Computed values

We ran DFT-r2SCAN on Cu2Au3 in Immm and found that its bulk modulus B is 154 GPa.
We ran r2SCAN+rVV10 on Pmc21 AlInN2(100) [wurtzite (11-20)] on Fm-3m SrF2(110) and found that its work per unit area to separate the interface into two free surfaces is 1.06 J/m², its minimum interfacial distance is 1.78 angstrom and its interfacial dipole energy is 2.62 eV.
We ran r2SCAN+U on ZrVO₄ in P2/c and found that its net spin moment is 0.00 μB/atom.
We ran r2SCAN, against HSE06's band edges on Co on the Al site (Co_Al) in Al₂O₃ in Pbcn and found that its depth of the donor charge transition level from the CBM is 5.93 eV, its acceptor CTL w.r.t. VBM is 3.71 eV and its ionization energy of the deepest defect level, measured from the nearer band edge is 3.71 eV.
When MoTe₄Br in P1̄ is calculated with r2SCAN+rVV10, the formation energy is -0.28 eV per atom.
When BiAlS3 in P21/c (at 600 K) is calculated with r2SCAN+rVV10, the κ_L along a is 0.95 W/(m K), the κ_L,b is 1.3 W/(m K) and the κ_lat (c axis) is 0.69 W/(m K).
We ran r2SCAN with HSE06 band edges on the Cu interstitial (Cuᵢ) in orthorhombic Sb₂O₃ in Pccn and found that its free-to-bound emission linewidth at room temperature (hole capture in charge state -1) is 0.49 eV.
When Mg2ZrO4 in Pbam is calculated with r2SCAN+D3(BJ), the atomic volume is 11.3 Å³ per atom.
We ran DFT-r2SCAN on CaLa₂Ru in C2/m and found that its electric field gradient V_zz at Ca is 1.58 ×10²¹ V/m², its EFG asymmetry parameter η at the Ca site is 0.32, its magnitude of C_Q(Ca) is 1.56 MHz, its position of the highest-frequency peak in the calcium NQR spectrum is 0.330 MHz, its electric field gradient V_zz at Ru is -14.6 ×10²¹ V/m² and its EFG asymmetry parameter η at the Ru site is 0.24.
We ran r2SCAN+rVV10 on BiAlRuTe5 in C2/m and found that its formation energy is -0.32 eV per atom.
We ran DFT-HSE06 on Tm₂Hf₂O₇ in P1 (remark: 4f moments left out) and found that its net spin moment is 0.00 μB/atom.
We ran r2SCAN+SOC on WMo₂Se₆ in P3m1 (remark: The undoped crystal's own electrons and holes change the coefficient by 10 μV/K or more up to 10¹⁸ per cm³ at 900 K, and the second set's often at heavier doping and lower temperature too. Those values hang on the gap, and on giving electrons and holes the same relaxation time. r2SCAN usually makes a gap too narrow. HSE06 gives these bands a gap of 1.30 eV) and found that its Seebeck coefficient S (undoped, DOS scattering, 600 K) is 533 μV K⁻¹ and its Seebeck coefficient S (undoped, DOS scattering, 900 K) is 393 μV K⁻¹.
When Ba₂IrAuN in P4/mmm is calculated with r2SCAN+rVV10, the calculated band gap including spin-orbit coupling is 0.00 eV.
When spinel Sn₃N₄ in Fd3̄m is calculated with HSEsol, the formation energy is 0.11 eV per atom.
We ran DFT-PBEsol on Pt₃Al₄ in R3̄m (at the lattice parameters of Rh₃Al₄) and found that its near-Fermi-level density of states (DOS, window half-width ≈ 0.2 eV) is 0.333 states/eV per atom.
When a C–O defect pair (C_S–O_S) in tungstenite (WS₂) in P6₃/mmc is calculated with DFT-HSE06 (remark: C_S–O_S(-1) has its parts in two layers), the μ_spin(q = -1) is 1 μ_B.
We ran r2SCAN+rVV10 shifted to the HSE06 gap on PH4At in P4/nmm and found that its photon energy hν at the 1 per micron onset of direct absorption is 4.13 eV, its calculated energy difference ΔE (absorption onset minus band gap) is 0.03 eV, its photon energy hν at the 10 per micron onset of direct absorption is 4.33 eV, its direct contribution to the absorption coefficient at 589 nm is 0.00 per μm and its ideal solar cell efficiency η (thickness L = 0.5 μm, direct absorption) is 0.0 %.
We ran DFT-r2SCAN on Ba₂InO₃F in P4/nmm and found that its Frohlich constant for electrons is 2.56, its binding energy of the electron polaron is 118 meV, its polaron-renormalized electron effective mass is 0.66 m_e, its dimensionless Fröhlich hole–phonon coupling constant is 4.47, its polaron binding energy E_p (holes) is 213 meV and its effective longitudinal optical phonon frequency is 44 meV.
When EuNpO4 in R-3m is calculated with r2SCAN+U, the atomic volume is 13.1 Å³ per atom.
We ran BEEF-vdW on In4AlP2Sb3 in R3m and found that its wavenumber of the lowest-lying optical phonon at the Brillouin zone centre (negative if imaginary) is 25.18 cm-1.
When 1L-WSeS/1L-PtTe₂ is calculated with r2SCAN+rVV10 with HSE06 band edges, the conduction band offset ΔE_c (positive if lower in the bottom layer) is -0.009 eV.
When CaAgSn₂ in P4/mmm is calculated with DFT-r2SCAN, the partial DOS of Ca 3d states at E_F per eV and Ca atom is 0.34, the partial DOS of Ag 4d states at E_F per eV and Ag atom is 0.068, the partial DOS of Sn 5s states at E_F per eV and Sn atom is 0.068 and the partial DOS of Sn 5p states at E_F per eV and Sn atom is 0.44.
When Y₄CS₂(010) in Cmmm (top layer a half-occupied layer of Y₂C, then Y) is calculated with DFT-r2SCAN, the surface formation energy is 1.15 J/m².
When Cu2AgZn in P4/mmm is calculated with DFT-HSE06, the near-Fermi-level density of states (DOS, window half-width ≈ 0.2 eV) is 0.246 states/eV per atom.
When the H interstitial (Hᵢ) in Y₃ScO₆ in Ia3̄ (Δμ at the growth limit of lowest defect ΔH_f) is calculated with r2SCAN with HSE06 band edges (remark: further charges may be stable), the energy of defect formation with the Fermi level at the gap centre is 0.64 eV.
We ran SCAN0 on SrHfSe₃ in Amm2 (at the lattice parameters of BaHfSe₃) and found that its lowest photon energy hν with α ≥ 10 μm⁻¹ is 2.784 eV, its reflectance R at λ = 589 nm is 24.80 %, its index of refraction n for 589 nm light is 2.984, its optical extinction coefficient at a wavelength of 589 nm is 0.000, its index of refraction n for 193 nm light is 2.141 and its optical extinction coefficient at a wavelength of 193 nm is 1.564.
We ran PET-OMAD-S (machine-learned potential) on a neutral Te vacancy (V_Te) (site 2 of 2) in ordered ZnS₀.₂₅Se₀.₂₅Te₀.₅ in R3m (supercell size: 32 atoms, reference: pure elements) and found that its ΔE_f is 2.83 eV.
When YIr₆Ge₄ in P6̄m2 is calculated with DFT-r2SCAN, the electric field gradient V_zz at Y is -4.51 ×10²¹ V/m² and the EFG asymmetry parameter η at the Y site is 0.00.
When interstitial Nb in R-Nb2O5 in C2/m is calculated with DFT-HSE06, the (+5/+4) charge transition level above the VBM is 2.57 eV, the (+5/+4) charge transition level below the CBM is 1.24 eV, the (+4/+3) charge transition level above the VBM is 2.94 eV, the (+4/+3) charge transition level below the CBM is 0.87 eV, the (+3/+1) charge transition level above the VBM is 3.07 eV and the (+3/+1) charge transition level below the CBM is 0.75 eV.
We ran r2SCAN+rVV10 on C₂₄H₂₂K₂O₁₂P₄ in P1̄ and found that its phosphorus 3p occupation number per atom is 1.3, its mean energy of the filled phosphorus 3p states measured from the valence band edge is -5.99 eV, its oxygen 2p occupation number per atom is 5.0 and its mean energy of the filled oxygen 2p states measured from the valence band edge is -3.55 eV.
When Ca₂Y₃S₆ in C2/m is calculated with DFT-r2SCAN, the elastic stiffness C11 is 121 GPa, the elastic stiffness C12 is 32.0 GPa, the elastic stiffness C13 is 36.6 GPa, the elastic stiffness C22 is 123 GPa, the elastic stiffness C23 is 37.1 GPa and the elastic stiffness C33 is 97.8 GPa.
When ZrCuGa in P6₃/mmc is calculated with OFR2, the atomic volume is 16.2 Å³ per atom.